{"compound": "Al2FeNb", "space_group": "P4/mmm, tetragonal", "method": "DFT-r2SCAN", "largest local spin moment inside an integration sphere [Bohr magnetons]": 1.22}
{"compound": "RhLa2", "space_group": "Pnma, orthorhombic", "method": "DFT-r2SCAN", "remark": "another defect is cheaper", "minimum anti-site pair energy [eV]": 3.26}
{"compound": "OsTaLiSi", "space_group": "F-43m, cubic", "method": "DFT (LDA)", "heat of formation [eV/atom]": -0.50}
{"compound": "Pt3Rh5", "space_group": "Cmmm, orthorhombic", "method": "DFT-r2SCAN", "d_NN(Rh–Pt) [angstrom]": 2.70}
{"compound": "Cd3Sr2O5", "space_group": "Cmmm, orthorhombic", "method": "DFT-r2SCAN", "frequency of the lowest Γ-point optical mode (negative values denote imaginary frequencies) [cm-1]": -176.7}
{"compound": "MgSe", "space_group": "I4/m", "method": "r2SCAN+rVV10", "remark": "elastically unstable", "elastic stiffness constant C16 [GPa]": -4.9}
{"compound": "ScPt", "space_group": "Cmcm", "method": "DFT-r2SCAN", "imaginary part of the dielectric constant due to interband transitions at 3 eV": 12, "imaginary part of the dielectric constant due to interband transitions at 5 eV": 11}
{"compound": "SnIn7Sr2", "space_group": "P-4m2, tetragonal", "method": "DFT-r2SCAN", "reflectance at 450 nm [%]": 68, "reflectance at 550 nm [%]": 61, "reflectance at 633 nm [%]": 57, "reflectance at 650 nm [%]": 58}
{"compound": "PdYGe2", "space_group": "R-3m, rhombohedral", "method": "DFT-r2SCAN", "principal EFG component V_zz at the Y site [×10²¹ V/m²]": 2.16, "η of the EFG at Y": 0.00, "principal EFG component V_zz at the Pd site [×10²¹ V/m²]": 0.04, "principal EFG component V_zz at the Ge site [×10²¹ V/m²]": 3.80, "η of the EFG at Ge": 0.00, "absolute value of eQV_zz/h at the germanium nucleus [MHz]": 18.0}
{"compound": "SnTl4Te3", "space_group": "I4/mcm, tetragonal", "method": "r2SCAN+rVV10", "computed band gap [eV]": 0.21}
{"compound": "ordered AlAs0.8P0.2", "space_group": "P21, monoclinic", "method": "r2SCAN+rVV10", "volume per atom [A^3/atom]": 22.2}
{"compound": "gamma''-Ni3Nb", "method": "DFT-r2SCAN", "density of states at the Fermi level [per eV per atom]": 0.38}
{"compound": "triclinic silver dimolybdate", "system": "Ta substitutional on Mo, site 2i at 0.24 0.73 0.04", "method": "DFT-HSE06", "transition level ε(1+/0) measured from the VBM [eV]": 0.08, "transition level ε(1+/0) measured down from the CBM [eV]": 3.00, "transition level ε(0/1-) measured from the VBM [eV]": 0.62, "transition level ε(0/1-) measured down from the CBM [eV]": 2.47}
{"compound": "Al2Co2YLi", "space_group": "Imm2, orthorhombic", "method": "DFT-r2SCAN", "heat of formation [eV/atom]": -0.24}
{"compound": "tetragonal Pb2CsBr5", "method": "PBE0", "volume per atom [A^3/atom]": 36.4}
{"compound": "half-Heusler RuVSb", "method": "r2SCAN + SOC", "spin-splitting energy ΔE (VB) [meV]": 0.00, "spin splitting of the conduction band [meV]": 0.00}